DFT results

Al6SbAs5 [R3] by DFT (PBEsol) => unit cell volume (hexagonal axes) 860.1 Å³, number of formula units Z 3
MoCr2 [#227] by MACE-MPA-0 (machine-learned potential) => unit-cell volume 315.3 Å³, number of formula units Z 8, volume per atom 13.14 Å³
Li2Mg3Si2 [#160] by r2SCAN+rVV10 => cell volume (hexagonal axes, 21 atoms) 382.0 Å³
CuAgAl2Se2Te2 [#1] by DFT (PBEsol) => conventional cell volume (Z = 1) 202.6 Å³
NdRh2Ge2 [I4/mmm] by r2SCAN meta-GGA => unit cell volume (Z = 2) 180.8 Å³, volume per atom 18.08 Å³
AgTlSe2 [#160] by DFT (PBEsol) => volume of the conventional unit cell (hexagonal axes) 340.8 Å³, number of atoms in the cell 12, volume per atom 28.40 Å³
Ca2MgNSb [#123] by PET-OMat-S (machine-learned potential) => unit-cell volume (Z = 1) 105.1 Å³
NiHg [Pm-3m] by MACE-MPA-0 (machine-learned potential) => volume of the unit cell 31.48 Å³, number of atoms in the cell 2
LaThN2I [#11] by r2SCAN+SOC => unit cell volume (Z = 2) 260.8 Å³, volume per atom 26.08 Å³
BeHgMg2S4 [#160] by r2SCAN+rVV10+SOC => conventional cell volume (hexagonal axes) 504.4 Å³, number of atoms in the cell 24, volume per atom 21.02 Å³
ordered CdSn0.5Ge0.5As0.125P1.875 [#1] by r2SCANh => unit cell volume (32 atoms) 767.4 Å³
HfTaTi2N4 [#25] by OFR2 => unit cell volume 81.91 Å³, number of formula units Z 1
In4GeSb2Se [#121] by HSE06 hybrid DFT => volume of the conventional unit cell (Z = 2) 517.6 Å³, volume per atom 32.35 Å³
HfNi6InGa6 [#166] by r2SCAN+rVV10 => cell volume V (hexagonal axes, Z = 3) 594.7 Å³, volume per atom 14.16 Å³
Ta2V3Cr [#166] by MACE-MPA-0 (machine-learned potential) => volume of the unit cell (hexagonal axes) 269.3 Å³, number of formula units Z 3, volume per atom 14.96 Å³
Nb2MoMn [#225] by r2SCAN meta-GGA => volume of the unit cell 250.9 Å³, number of atoms in the cell 16